DFT results

compound; symmetry; system; theory; result
cubic BiRhSe; P213, no. 198; N_Se center; r²SCAN with HSE06 band edges; "no-phonon line energy for hole trapping by the defect in charge state -1 0.53 eV; relaxation energy E_rel (hole capture, initial charge -1) 0.44 eV; mean phonon energy ħω for hole capture at q = -1 9 meV; lower bound on the HR factor for hole capture at charge -1 51.2; classical barrier ΔEb for non-radiative hole capture in the -1 charge state 0.00 eV"
rhombohedral Pt2Te3; R-3m, no. 166; -; r²SCAN+rVV10; "a-axis plasma frequency 4.08 eV; plasma frequency along the b axis 4.08 eV; plasma frequency along the c axis 2.33 eV; highest Drude plasma frequency along any direction 4.08 eV"